| compound | symmetry | system | method | remark | result |
|---|---|---|---|---|---|
| Al$_2$MnBeO$_6$ | Pna2$_1$, #33 | - | DFT-HSE06 | - | calculated minimum direct band gap 3.96 eV; density 4.21 g/cm3; formation energy ΔE$_{cp}$ relative to the most competing phases -2 meV atom⁻¹ |
| LiO(10$\bar{1}$2) with an InTe(100) overlayer | - | - | r2SCAN+rVV10 with HSE06 band edges | this method failed a lab check: a barrier's change between two metals on one substrate | n-type Schottky barrier height 1.59 eV; p-type Schottky barrier height 2.77 eV |
| Pb2C | I-4m2 | - | DFT-r2SCAN | - | lowest optical phonon frequency at Γ (imaginary shown as negative) 17.94 cm^-1 |
| CuC$_4$N$_2$H$_4$Cl$_2$ | C2/m, #12 | at 3 GPa | HSE06+D3(BJ) | - | lowest optical phonon frequency at Γ (imaginary shown as negative) 113.6 cm^-1 |